compound & space group & method & result \\
\hline
CoFe$_{2}$O$_{4}$ & F$\bar{4}$3m & MACE-MPA-0 (machine-learned potential) & volume of the unit cell (Z = 8) 635.7 Å³; volume per atom 11.35 Å³ \\
TiMoS2Se2 & P3m1 & LDA & volume of the unit cell (Z = 2) 223.8 Å³ \\
Sr$_{3}$Al$_{3}$Si$_{2}$SbO$_{14}$ & P321 & MACE-MPA-0 (machine-learned potential) & volume of the unit cell 302.7 Å³; number of atoms in the cell 23 \\
Ba$_{5}$In$_{2}$Ga$_{2}$Sn$_{4}$Br$_{2}$ & R$\bar{3}$m & r2SCAN+rVV10 & volume of the unit cell (hexagonal axes, Z = 3) 1518 Å³; volume per atom 33.73 Å³ \\
Ac$_{6}$RuI$_{10}$ & P$\bar{1}$ & r2SCAN+rVV10 & volume of the unit cell (Z = 1) 767.4 Å³; volume per atom 45.14 Å³ \\
LuMnO$_{3}$ & P6$_{3}$cm & r2SCAN+rVV10 & volume of the unit cell 352.5 Å³; number of formula units Z 6; volume per atom 11.75 Å³ \\
SmPtGeBr$_{7}$ & Cmcm & r2SCAN+rVV10 & volume of the unit cell (Z = 4) 1292 Å³; volume per atom 32.30 Å³ \\
Ca$_{2}$CdAuZn$_{4}$ & Pm & r²SCAN & volume of the unit cell (8 atoms) 160.7 Å³; volume per atom 20.08 Å³ \\
Ni$_{5}$GeAs & P4/mmm & r²SCAN & volume of the unit cell 83.44 Å³; number of atoms in the cell 7 \\
Cu$_{2}$ZnSnSe$_{4}$ & Amm2 & PBE & volume of the unit cell (16 atoms) 384.5 Å³ \\
CdZn$_{4}$Se$_{4}$Te & Imm2 & Stillinger-Weber (force field) & volume of the unit cell 496.3 Å³; number of formula units Z 2 \\
Ga$_{3}$AlP$_{2}$As$_{2}$ & Pmm2 & GFN1-xTB (tight binding) & volume of the unit cell 181.6 Å³; number of atoms in the cell 8 \\